Simulation summary

Crystal & Space group & System & Functional & Remark & Result \\
\hline
monoclinic HgSn$_{2}$Bi$_{2}$ & C2/m & - & r2SCAN+rVV10 & - & elastic modulus c$_{44}$ 19.0 GPa; elastic modulus c$_{55}$ 31.5 GPa; elastic modulus c$_{66}$ 21.3 GPa; elastic modulus c$_{15}$ 1.7 GPa; elastic modulus c$_{25}$ -19.5 GPa; elastic modulus c$_{35}$ 13.5 GPa \\
C16H12CoN2O4 & Cc & - & HSE06 hybrid DFT & - & computed lowest direct bandgap 2.99 eV \\
monoclinic C$_{9}$H$_{5}$CrNO$_{4}$ & P2$_{1}$/c & point defect V$_{\mathrm{H}}$, 4e site (0.47, 0.16, 0.99) & r2SCAN+rVV10 with HSE06 band edges & - & ZPL energy for electron capture by the +1 charge state 2.01 eV; Franck–Condon shift for electron capture at charge +1 0.55 eV; mean phonon energy of the q → q − 1 electron-capture transition with q = +1 109 meV; Huang–Rhys factor S (lower bound, electron capture, q = +1) 5.1; classical nonradiative multiphonon (NMP) barrier for electron capture in charge state +1 0.96 eV; luminescence peak if a centre of charge +1 captures an electron radiatively 1.46 eV \\
monoclinic C$_{13}$H$_{13}$N$_{3}$O$_{2}$ & P2$_{1}$ & - & r2SCAN+rVV10 & - & modulus of rigidity (G) 4.7 GPa; E-modulus 12.5 GPa; lateral contraction ratio ν 0.33; crystal density 1.42 g cm⁻³; bulk modulus 11.9 GPa; universal anisotropic index 1.5 \\
monoclinic CaYSc$_{2}$S$_{4}$ & P2/m & - & r2SCAN meta-GGA & - & elastic modulus c$_{11}$ 163 GPa; elastic modulus c$_{12}$ 47.1 GPa; elastic modulus c$_{13}$ 63.8 GPa; elastic modulus c$_{22}$ 162 GPa; elastic modulus c$_{23}$ 65.9 GPa; elastic modulus c$_{33}$ 149 GPa \\
tetragonal BeZnS$_{2}$ & P-4m2 & +1.5% strain applied along the [001] axis & GGA-PBEsol & - & lowest ω$_{opt}$(Γ) (< 0 if imaginary) 144.3 cm^-1; κ$_{l}$,avg (300 K) 28.90 W/(m·K); basal-plane (⊥ c) lattice thermal conductivity at T = 300 K 32.46 W/(m·K); κ$_{L}$ along the c axis at 300 K 21.77 W/(m·K); lattice thermal conductivity (κ$_{xx}$ + κ$_{yy}$ + κ$_{zz}$)/3 at 300 K with one isotope per element 32.15 W/(m·K) \\
MgAl2O4 spinel & Fd-3m & Pr on Mg's site & r2SCAN with HSE06 band edges & further charges may be stable; 4f levels left out & charge-state transition level (0/+1) referenced to the VBM 6.72 eV; charge-state transition level (0/+1) under the CBM 0.45 eV \\
tetragonal Mg$_{4}$NiCu & P4/mcc & - & r2SCAN meta-GGA & - & modulus of rigidity (G) 30.5 GPa; E-modulus 78.8 GPa; lateral contraction ratio ν 0.29; crystal density 3.50 g cm⁻³; bulk modulus 63.1 GPa; universal anisotropic index 0.76 \\